First-principles data

Na2SnCl4I2 (space group I4/mmm)
functional: DFT-HSE06
strong-absorption edge at α = 10 × 10⁴ cm⁻¹: 4.054 eV
reflectance R at λ = 589 nm: 9.601 %
refractive index n (λ = 589 nm): 1.898
k (589 nm): 0.000
refractive index n (λ = 193 nm): 2.910
k (193 nm): 0.646